First-principles data

With r²SCAN, we obtain for half-Heusler TiCoSb a Fröhlich α for holes of 0.42 and a dimensionless Fröhlich coupling strength for conduction electrons of 0.53.

With r²SCAN, we obtain for ordered Mg0.5Cd0.5Te (#160) a Fröhlich α for holes of 0.91 and a dimensionless Fröhlich coupling strength for conduction electrons of 0.43.

Calculations on ordered Mg0.25Cd0.75Te (#38) with r²SCAN yield a Fröhlich α for holes of 0.82 and a dimensionless Fröhlich coupling strength for conduction electrons of 0.38.